Computed values

formula; space group; method; remark; result
WVN2; Pmm2; r²SCAN; -; "cell volume V 37.74 Å³; number of atoms in the cell 4"
BiCa2SbO6; R-3, #148; MACE-MPA-0 (machine-learned potential); -; "conventional cell volume (hexagonal axes) 435.3 Å³; number of formula units Z 3"
Mo4WC5; P-6m2, #187; MACE-MPA-0 (machine-learned potential); -; conventional cell volume (10 atoms) 102.7 Å³
Si7Ge; P-43m; PBE; -; "cell volume 167.1 Å³; number of formula units Z 1"
Al2Y6C; Fm-3m, #225; PET-OMat-S (machine-learned potential); -; "cell volume V 912.5 Å³; number of formula units Z 4"
Rh2HfSc2; P-3m1, #164; r²SCAN; -; "unit cell volume 98.35 Å³; number of formula units Z 1; volume per atom 19.67 Å³"
Ag2Cu2MgSr; P-3m1, #164; PBEsol; -; "unit cell volume 120.2 Å³; number of formula units Z 1"
CuZn2O3; C2/c; r²SCAN; -; volume of the conventional unit cell (24 atoms) 265.7 Å³
LiLa2RuO6; C2/m; HSEsol; not the ground state; cell volume V (20 atoms) 233.6 Å³
GaZnAu2Sr; I-4m2, #119; TM; -; cell volume V (Z = 2) 210.9 Å³
Ga2Al2P3Sb; P3m1; r2SCAN+SOC; -; "cell volume V 179.0 Å³; number of atoms in the cell 8"
pyrochlore Y2Hf2O7; Fd-3m; r²SCAN; -; volume of the unit cell (88 atoms) 1137 Å³
PtPdCo6Si8; R3, #146; SevenNet-0 (machine-learned potential); -; "unit cell volume (hexagonal axes) 568.5 Å³; number of atoms in the cell 48"
MnRh; Pm-3m; MACE-MPA-0 (machine-learned potential); -; "cell volume V 28.30 Å³; number of atoms in the cell 2; volume per atom 14.15 Å³"
EuO; R3m, #160; MACE-MPA-0 (machine-learned potential); not the ground state; conventional cell volume (hexagonal axes, Z = 3) 123.9 Å³
CoN2H6Cl2; C2/m, #12; r2SCAN+U+rVV10; -; volume of the unit cell (Z = 4) 467.3 Å³
AuLuTe2; R-3m, #166; r²SCAN; -; "volume of the unit cell (hexagonal axes) 334.5 Å³; number of atoms in the cell 12; volume per atom 27.88 Å³"
Be4OF6; Pmn21, #31; r2SCAN+rVV10; -; conventional cell volume (Z = 2) 217.1 Å³
HFeO2; P-1, #2; PET-OMat-S (machine-learned potential); -; "unit cell volume 73.97 Å³; number of atoms in the cell 8"
Cu5Ag; P-6m2; r²SCAN; -; "volume of the unit cell 75.47 Å³; number of formula units Z 1; volume per atom 12.58 Å³"
V2AlC; R3m; PBEsol; -; "conventional cell volume (hexagonal axes) 141.3 Å³; number of atoms in the cell 12; volume per atom 11.78 Å³"
Mn3CuLiO12; P1, #1; PBE; -; conventional cell volume (17 atoms) 300.6 Å³
Al2Ag4Y; I4/mmm, #139; r²SCAN; -; "volume of the conventional unit cell 255.8 Å³; number of formula units Z 2"
Zn3Au2; P-3m1, #164; r²SCAN; -; cell volume (5 atoms) 85.85 Å³
Ti2HfSi6; C222, #21; AM05; -; "unit-cell volume 259.6 Å³; number of atoms in the cell 18; volume per atom 14.42 Å³"
CrTa5; P4/mmm, #123; r2SCAN+rVV10; -; unit cell volume (6 atoms) 100.8 Å³
RhFeLa2Te6; P-1, #2; r2SCAN+rVV10; -; "unit cell volume 568.8 Å³; number of formula units Z 2"
MgBa2N6C6O6; R-3, #148; r²SCAN; -; "unit cell volume (hexagonal axes) 717.3 Å³; number of atoms in the cell 63"
V4Si2N; Pbam; r²SCAN; -; "cell volume 167.9 Å³; number of atoms in the cell 14"
MnMg2H7; P42nm, #102; r²SCAN; -; "cell volume 145.6 Å³; number of atoms in the cell 20; volume per atom 7.280 Å³"
Zn3S2Se; P2/m, #10; PBEsol; -; cell volume V (12 atoms) 206.7 Å³
MnPt; P4/mmm; PBEsol; not the ground state; unit cell volume (2 atoms) 28.79 Å³